Calculated properties

We ran r2SCAN meta-GGA on the (101) surface of HfNb2Mo in Immm and found that its vacuum work function is 3.71 eV.
When a sheet of NbMo2SSe5 in Cm (1 layer) is calculated with BEEF-vdW (remark: doubtful), the vacuum work function is 5.72 eV.
We ran r2SCAN+rVV10 on a (101̄)-oriented monoclinic GaY₆Te₂S₃ surface in C2/m, no. 12 and found that its vacuum work function is 2.99 eV.
We ran r2SCAN meta-GGA on the (10-10) surface of GdPtP in P-6m2 (ending in Pt over Gd) and found that its vacuum work function is 4.38 eV.
When the (20-23) surface of SmZnTl in P63/mmc (ending in Tl over Sm) is calculated with r2SCAN meta-GGA, the vacuum work function is 3.77 eV.
We ran vdW-DF-cx on a (101̄1)-oriented hexagonal Ni₆HfGe₆ surface in P6/mmm, no. 191 (11.4 Å slab) and found that its vacuum work function is 4.65 eV.
When a (100)-cut slab of WTa₂B₂ (slab thickness of about 12 Å, indexed in the ordered cell, Ta atoms nearest the surface replaced with Ti) is calculated with DFT (PBEsol), the vacuum work function is 4.07 eV.
We ran r2SCAN meta-GGA on the (21-30) surface of TmScIn in P63/mmc and found that its vacuum work function is 3.49 eV.
We ran r2SCAN+rVV10 on a (100)-oriented orthorhombic Nb₅SiSb₂ surface in Cmcm, no. 63 and found that its vacuum work function is 4.50 eV.
We ran r2SCAN meta-GGA on the (110) surface of Mg2Ir5GaB2 in P4/mbm (ending in 2 Ga over MgIr2) and found that its vacuum work function is 4.09 eV.
We ran r2SCAN meta-GGA on a (101̄0)-oriented trigonal Bi₂RhMg surface in P3̄m1, no. 164 and found that its vacuum work function is 4.08 eV.
We ran r2SCAN+rVV10 on a (010)-oriented monoclinic NiVGe surface in P2₁/m, no. 11 (6.1 Å slab) and found that its vacuum work function is 4.75 eV.